First-principles data

r²SCAN predicts that orthorhombic Ru2PdAl3 (Cmmm) (remark: metallic, and in good metals electrons carry most of the heat) has a carrier thermal conductivity at 300 K according to the Wiedemann–Franz law of 170 W/m·K, a bulk-to-shear modulus ratio of 1.70, a longitudinal speed of sound of 6.78 km/s, a transverse acoustic velocity of 3.89 km/s, an average sound speed v_avg of 4.32 km/s, a characteristic Debye temperature Θ of 542 K and a minimum phonon thermal conductivity of 1.4 W/m·K. r²SCAN gives tetragonal Ti2ZnIn (P4/mmm) (remark: metallic, and in good metals electrons carry most of the heat) a carrier thermal conductivity at 300 K according to the Wiedemann–Franz law of 16 W/m·K, a bulk-to-shear modulus ratio of 1.59, a longitudinal speed of sound of 5.44 km/s, a transverse acoustic velocity of 3.19 km/s, an average sound speed v_avg of 3.53 km/s, a characteristic Debye temperature Θ of 406 K and a minimum phonon thermal conductivity of 0.98 W/m·K. r²SCAN predicts that tetragonal HfZrIr6 (P4/mmm) (remark: metallic, and in good metals electrons carry most of the heat) has a carrier thermal conductivity at 300 K according to the Wiedemann–Franz law of 70 W/m·K, a bulk-to-shear modulus ratio of 1.75, a longitudinal speed of sound of 5.21 km/s, a transverse acoustic velocity of 2.97 km/s, an average sound speed v_avg of 3.30 km/s, a characteristic Debye temperature Θ of 395 K and a minimum phonon thermal conductivity of 1.0 W/m·K. r²SCAN+rVV10 gives trigonal La3SeS2 (P-3m1) (remark: metallic, and in good metals electrons carry most of the heat) an electronic part of the thermal conductivity (WF law, r2SCAN, 300 K) of 29 W/m·K, a bulk-to-shear modulus ratio of 2.09, a longitudinal speed of sound of 4.80 km/s, a transverse acoustic velocity of 2.59 km/s, an average sound speed v_avg of 2.89 km/s, a characteristic Debye temperature Θ of 290 K and a minimum phonon thermal conductivity of 0.63 W/m·K. r²SCAN predicts that tetragonal Mn2RuSn (I-4m2) (remark: metallic, and in good metals electrons carry most of the heat) has a carrier thermal conductivity LσT at 300 K calculated with PBEsol of 19 W/m·K, a bulk-to-shear modulus ratio of 1.89, a longitudinal speed of sound of 5.09 km/s, a transverse acoustic velocity of 2.84 km/s, an average sound speed v_avg of 3.16 km/s, a characteristic Debye temperature Θ of 378 K and a minimum phonon thermal conductivity of 0.97 W/m·K. r²SCAN gives CaRh3B2 (P6/mmm) (at 300 K) (remark: metallic, and in good metals electrons carry most of the heat; the lattice part leaves out scattering by electrons, so may be too high) a carrier thermal conductivity at 300 K according to the Wiedemann–Franz law of 78 W/m·K, a κL of 17 W/m·K, a kL (no isotope scattering) of 18 W/m·K, a lattice thermal conductivity of a polycrystal with 100 nm grains of 12 W/m·K, a thermal diffusivity of the lattice of 6.4 mm²/s, a CV of 2.69 MJ/(m³ K) and an anharmonic phonon linewidth as a percentage of phonon frequency (weighted by heat capacity) of 1.5. r²SCAN predicts that monoclinic HfZr4O (C2/c) (remark: metallic, and in good metals electrons carry most of the heat) has a carrier thermal conductivity at 300 K according to the Wiedemann–Franz law of 7.5 W/m·K, a bulk-to-shear modulus ratio of 2.05, a longitudinal speed of sound of 5.11 km/s, a transverse acoustic velocity of 2.78 km/s, an average sound speed v_avg of 3.10 km/s, a characteristic Debye temperature Θ of 341 K and a minimum phonon thermal conductivity of 0.81 W/m·K. r²SCAN gives cubic La4PtIn12 (Im-3m) (remark: metallic, and in good metals electrons carry most of the heat) a carrier thermal conductivity at 300 K according to the Wiedemann–Franz law of 23 W/m·K, a bulk-to-shear modulus ratio of 1.55, a longitudinal speed of sound of 3.84 km/s, a transverse acoustic velocity of 2.26 km/s, an average sound speed v_avg of 2.50 km/s, a characteristic Debye temperature Θ of 252 K and a minimum phonon thermal conductivity of 0.53 W/m·K. r²SCAN predicts that rhombohedral Ca2Rh3Al (R-3m) (remark: metallic, and in good metals electrons carry most of the heat) has a carrier thermal conductivity at 300 K according to the Wiedemann–Franz law of 28 W/m·K, a bulk-to-shear modulus ratio of 2.48, a longitudinal speed of sound of 5.22 km/s, a transverse acoustic velocity of 2.67 km/s, an average sound speed v_avg of 2.99 km/s, a characteristic Debye temperature Θ of 342 K and a minimum phonon thermal conductivity of 0.86 W/m·K. r²SCAN gives Mg2NiCu (Fm-3m) (remark: metallic, and in good metals electrons carry most of the heat) a carrier thermal conductivity at 300 K according to the Wiedemann–Franz law of 140 W/m·K, a bulk-to-shear modulus ratio of 2.15, a longitudinal speed of sound of 5.36 km/s, a transverse acoustic velocity of 2.87 km/s, an average sound speed v_avg of 3.21 km/s, a characteristic Debye temperature Θ of 392 K and a minimum phonon thermal conductivity of 1.0 W/m·K. r²SCAN gives tetragonal BaAu2ZnGa (I-4m2) (remark: metallic, and in good metals electrons carry most of the heat) a carrier thermal conductivity LσT at 300 K calculated with PBEsol of 23 W/m·K, a bulk-to-shear modulus ratio of 4.74, a longitudinal speed of sound of 2.92 km/s, a transverse acoustic velocity of 1.19 km/s, an average sound speed v_avg of 1.34 km/s, a characteristic Debye temperature Θ of 141 K and a minimum phonon thermal conductivity of 0.36 W/m·K.